Computed values

Sc2MgN [Cmcm] by DFT-r2SCAN => colour CIELAB (L*) 74, colour CIELAB (a*) 4, colour CIELAB (b*) 3, colour CIELAB (C*) 5
In3AlAs2Sb2 [Pmm2] by PET-OMat-S+D3(BJ) (machine-learned potential) => lowest optical phonon at the zone centre (negative if imaginary) 33.91 cm⁻¹
Ba3Sr4Sn4 [Immm] by DFT-r2SCAN => bulk modulus 26 GPa
Bi3InS6 (110) surface [Cmc21], S termination above Bi, from the bulk band edges by r2SCAN+rVV10 => surface ionization energy 6.11 eV